| Crystal | Symmetry | Case | Method | Result |
|---|---|---|---|---|
| NaAgAl2Te4 | I-4 | - | r2SCAN+rVV10 | formation energy -0.58 eV/atom |
| La2NiRh | Amm2 | - | r2SCAN | unscreened plasma energy of free electrons 4.34 eV; least unscreened plasma energy over polarisations 3.60 eV; lowest plasmon 10.35 eV; sunlight absorbed by an opaque piece 42 %; daylight through a 10 nm film 19 %; width of hyperbolic range 0.00 eV |
| BaNiMo2O8 | R-3 | - | r2SCAN+U | elastic constant (C11) 109 GPa; elastic constant (C12) 36.3 GPa; elastic constant (C13) 32.5 GPa; elastic constant (C33) 54.8 GPa; elastic constant (C44) 33.3 GPa; elastic constant (C14) 16.7 GPa |
| fcc palladium | - | +1.6% axial strain in the [111] direction | BLYP | resistivity times mean free path, ρλ (in the basal plane) 4.585 10⁻¹⁶ Ω m²; resistivity times mean free path, ρλ (along c) 5.531 10⁻¹⁶ Ω m²; energy relative to the unstrained cell 1.399 meV/atom; uniaxial stress, positive in tension 1.740 GPa |